DFT results

Q: What does r²SCAN+rVV10 give for Rb4KCe3Se8 [R-3m]?
A: The electrons per atom (filled shells, Rb 4p) is 6.0, the band centre from the Fermi level (filled shells, Rb 4p) is -11.03 eV, the electrons per atom (filled shells, K 3p) is 6.0, the band centre from the Fermi level (filled shells, K 3p) is -12.86 eV, the electrons per atom (filled shells, Ce 5d) is 2.0 and the electrons per atom (filled shells, Ce 4f) is 1.0.

Q: What does r²SCAN+rVV10 give for SrAs$_{3}$ [C2/m]?
A: The mean Bader basin volume (Sr) is 19.7 Å³ and the mean Bader basin volume (As) is 27.1 Å³.

Q: What does Boltzmann equation in r²SCAN give for WLa$_{2}$N$_{3}$ [Immm] (remark: without scattering by electrons; metallic, and in good metals electrons carry most of the heat; the lattice part leaves out scattering by electrons, so may be too high)?
A: The ratio of the best direction's lattice thermal conductivity to the worst's at 300 K by the Boltzmann equation in r2SCAN is 2.52, the lattice thermal conductivity in its worst direction at 300 K by the Boltzmann equation in r2SCAN is 4.32 W/(m K) and the mean lattice thermal conductivity in r2SCAN at 300 K is 7.12 W/(m K).

Task: estimate the r²SCAN+rVV10 result for Sr5CaAs4 [Immm].
Answer: field gradient Vzz (Ca) 5.24 ×10²¹ V/m², field gradient's asymmetry (Ca) 0.14, quadrupole coupling size (Ca) 5.17 MHz and highest NQR line (Ca) 1.11 MHz

Q: What does DFT-PBEsol give for Hf2TiPt2NiAl3 [Amm2]?
A: The formation energy is -0.86 eV per atom.

Q: What does DFT-r2SCAN give for Al$_{3}$Ca$_{4}$Ge [Pmm2]?
A: The reflectance (450 nm) is 44 %, the reflectance (550 nm) is 45 %, the reflectance (633 nm) is 56 % and the reflectance (650 nm) is 55 %.

Task: estimate the r²SCAN+SOC result for hole-type charge carriers in gamma-TaON.
Answer: Seebeck coefficient at 600 K (doping 1e+18 per cm³) 769 μV/K, Seebeck coefficient at 600 K (doping 1e+19 per cm³) 571 μV/K, Seebeck coefficient at 600 K (doping 1e+20 per cm³) 373 μV/K and Seebeck coefficient at 600 K (doping 1e+21 per cm³) 176 μV/K

Task: estimate the DFT-r2SCAN result for Zn$_{6}$CuRu [Cmmm].
Answer: unscreened plasma energy of free electrons 4.66 eV, least unscreened plasma energy over polarisations 3.99 eV, lowest plasmon 14.34 eV, sunlight absorbed by an opaque piece 41 %, daylight through a 10 nm film 26 % and width of hyperbolic range 0.00 eV